Simulation summary

Task: estimate the PET-OMat-S (machine-learned potential) result for Pb2GaSbO6 in P4/mmm.
Answer: conventional cell volume (Z = 1) 130.4 Å³

Q: What does PET-OMAD-S (machine-learned potential) give for hexagonal TiTaSi2 in P-6m2, No. 187?
A: The conventional cell volume is 60.47 Å³, the number of atoms in the cell is 4 and the volume per atom is 15.12 Å³.